Task: estimate the r²SCAN+rVV10 result for Sc3ZrBi4 in Cmmm, orthorhombic.
Answer: plasma energy ħω_p 3.37 eV, RMS Fermi velocity 5.67 ×10⁵ m/s, ρ·λ 24.9 ×10⁻¹⁶ Ω m², ω_p,min 3.27 eV, maximum plasma frequency 3.44 eV and resistivity–mean free path product along the best axis 23.8 ×10⁻¹⁶ Ω m²

Q: What does r2SCAN meta-GGA give for ScTiCoRu in F-43m, cubic?
A: The number of electrons in occupied 3d states per Sc atom is 2.0, the scandium 3d band centre (filled states only, Fermi level at zero) is -2.35 eV, the number of electrons in occupied 3d states per Ti atom is 2.8, the titanium 3d band centre (filled states only, Fermi level at zero) is -2.19 eV, the number of electrons in occupied 3d states per Co atom is 7.9 and the cobalt 3d band centre (filled states only, Fermi level at zero) is -2.02 eV.

Task: estimate the r2SCAN meta-GGA result for HT-TiPtGe (remark: without LO-TO splitting).
Answer: maximum zone-center phonon frequency (no LO-TO splitting) 304 cm^-1

Q: What does r²SCAN+U give for Cu3NiO6 in P21/m, monoclinic?
A: The ΔH_f is -0.69 eV/atom.

Q: What does r²SCAN+SOC give for Mo2RhCo in Pmmm (+2.4% uniaxial strain along [001])?
A: The calculated energy gap is 0.00 eV.

Q: What does r2SCAN meta-GGA give for CaRh3C in Pm-3m, cubic?
A: The unscreened free-carrier plasma energy ħω_p is 4.28 eV, the energy of the lowest plasmon mode is 11.86 eV, the total solar absorptance of an opaque surface is 44 %, the fraction of daylight transmitted by a 10-nm-thick film is 17 % and the average interband dielectric loss factor ε″ over the 800–2500 nm band is 19.

Q: What does r²SCAN+rVV10 with HSE06 band edges give for Mn_Ge in α-GeTe (in the growth that favours it most)?
A: The defect formation energy of the -3 charge state for E_F at the valence band edge is 3.02 eV.

Task: estimate the r2SCAN meta-GGA result for LaCeGeSi in Amm2.
Answer: ρλ along the worst axis 31.6 ×10⁻¹⁶ Ω m² and degree of spin polarization of the current -28 %

Q: What does r²SCAN+rVV10 give for Ba2OTe in P4/nmm, tetragonal?
A: The E_above_hull is 0.0 meV per atom, the cohesive energy of the solid is 4.97 eV/atom, the calculated density is 5.48 g/cm³ and the DFT+SOC formation energy is -2.516 eV/atom.

Task: estimate the HSE06 hybrid DFT result for a (10-10)-oriented Cs3AuO surface in P63/mmc, hexagonal (6.7 Å film).
Answer: calculated minimum vertical band gap 2.368 eV

Q: What does r²SCAN+rVV10 give for Ir2Te5 in Pbcn, orthorhombic?
A: The G is 48 GPa and the elastic modulus (E) is 124 GPa.

Task: estimate the r²SCAN+rVV10 result for BiInS2 in P21/m, monoclinic.
Answer: ΔH_f -0.56 eV/atom